DFT results

At the DFT (r2SCAN) level, Fe7Ni5 [Cmmm] shows a calculated density of 8.29 g/cc, a decomposition energy ΔEd (compound minus competing phases) of 55 meV per atom, an E_coh of 4.70 eV per atom and an electronic density of states at the Fermi level N(EF) of 0.69 per eV per atom.
At the r²SCAN+rVV10 level, K2Se3 [Cmc2_1] (T = 300 K) shows a frequency at 50% cumulative lattice thermal conductivity of 32 cm^-1 and a frequency at 90% cumulative lattice thermal conductivity of 71 cm^-1.